Computed values

PbUO₄ in Pbcm, hole transport | HSE06+SOC | thermopower at 600 K for a doping level of 1e+18 cm⁻³ 572 μV/K | thermopower at 600 K for a doping level of 1e+19 cm⁻³ 375 μV/K | thermopower at 600 K for a doping level of 1e+20 cm⁻³ 187 μV/K | thermopower at 600 K for a doping level of 1e+21 cm⁻³ 51 μV/K
TmNiSb in F4̄3m, electrons in the conduction band | HSE06 hybrid DFT | thermopower at 600 K for a doping level of 1e+18 cm⁻³ -22 μV/K | thermopower at 600 K for a doping level of 1e+19 cm⁻³ -397 μV/K | thermopower at 600 K for a doping level of 1e+20 cm⁻³ -262 μV/K | thermopower at 600 K for a doping level of 1e+21 cm⁻³ -90 μV/K
BiCdS₂Br in C2/m, electrons in the conduction band | HSE06+SOC | thermopower at 600 K for a doping level of 1e+18 cm⁻³ -610 μV/K | thermopower at 600 K for a doping level of 1e+19 cm⁻³ -413 μV/K | thermopower at 600 K for a doping level of 1e+20 cm⁻³ -222 μV/K | thermopower at 600 K for a doping level of 1e+21 cm⁻³ -47 μV/K
Sr₄BiSbO in I4mm, hole transport | HSE06+SOC | thermopower at 600 K for a doping level of 1e+18 cm⁻³ 502 μV/K | thermopower at 600 K for a doping level of 1e+19 cm⁻³ 308 μV/K | thermopower at 600 K for a doping level of 1e+20 cm⁻³ 142 μV/K | thermopower at 600 K for a doping level of 1e+21 cm⁻³ 39 μV/K
SrLaGa₃O₇ in Cmm2, electrons in the conduction band | r2SCAN+SOC | thermopower at 600 K for a doping level of 1e+18 cm⁻³ -467 μV/K | thermopower at 600 K for a doping level of 1e+19 cm⁻³ -272 μV/K | thermopower at 600 K for a doping level of 1e+20 cm⁻³ -106 μV/K
MgHfF₆ in R3̄, hole transport | r2SCAN+SOC (remark: The holes are so heavy that they may hop rather than move in bands, which the calculation assumes) | thermopower at 600 K for a doping level of 1e+18 cm⁻³ 890 μV/K | thermopower at 600 K for a doping level of 1e+19 cm⁻³ 692 μV/K | thermopower at 600 K for a doping level of 1e+20 cm⁻³ 493 μV/K | thermopower at 600 K for a doping level of 1e+21 cm⁻³ 294 μV/K
cubic antiperovskite Li₃OBr, electrons in the conduction band | r2SCAN+SOC | thermopower at 600 K for a doping level of 1e+18 cm⁻³ -592 μV/K | thermopower at 600 K for a doping level of 1e+19 cm⁻³ -395 μV/K | thermopower at 600 K for a doping level of 1e+20 cm⁻³ -207 μV/K | thermopower at 600 K for a doping level of 1e+21 cm⁻³ -74 μV/K
ZnSb₂F₈ in C2/m, hole transport | r2SCAN+SOC | thermopower at 600 K for a doping level of 1e+18 cm⁻³ 779 μV/K | thermopower at 600 K for a doping level of 1e+19 cm⁻³ 581 μV/K | thermopower at 600 K for a doping level of 1e+20 cm⁻³ 383 μV/K | thermopower at 600 K for a doping level of 1e+21 cm⁻³ 184 μV/K
CuIn₃P₂S₂ in P4̄m2, hole transport | HSE06+SOC | thermopower at 600 K for a doping level of 1e+18 cm⁻³ 680 μV/K | thermopower at 600 K for a doping level of 1e+19 cm⁻³ 482 μV/K | thermopower at 600 K for a doping level of 1e+20 cm⁻³ 288 μV/K | thermopower at 600 K for a doping level of 1e+21 cm⁻³ 105 μV/K
AlNbO₄ in C2/m, hole transport | HSE06+SOC (remark: The holes are so heavy that they may hop rather than move in bands, which the calculation assumes) | thermopower at 600 K for a doping level of 1e+18 cm⁻³ 767 μV/K | thermopower at 600 K for a doping level of 1e+19 cm⁻³ 569 μV/K | thermopower at 600 K for a doping level of 1e+20 cm⁻³ 370 μV/K | thermopower at 600 K for a doping level of 1e+21 cm⁻³ 170 μV/K
Cs₂LiScI₆ in P3̄m1, hole transport | r2SCAN+SOC | thermopower at 600 K for a doping level of 1e+18 cm⁻³ 707 μV/K | thermopower at 600 K for a doping level of 1e+19 cm⁻³ 509 μV/K | thermopower at 600 K for a doping level of 1e+20 cm⁻³ 315 μV/K | thermopower at 600 K for a doping level of 1e+21 cm⁻³ 144 μV/K
BaZrGe₂O₇ in C2, electrons in the conduction band | HSE06+SOC | thermopower at 600 K for a doping level of 1e+18 cm⁻³ -492 μV/K | thermopower at 600 K for a doping level of 1e+19 cm⁻³ -297 μV/K | thermopower at 600 K for a doping level of 1e+20 cm⁻³ -124 μV/K | thermopower at 600 K for a doping level of 1e+21 cm⁻³ -50 μV/K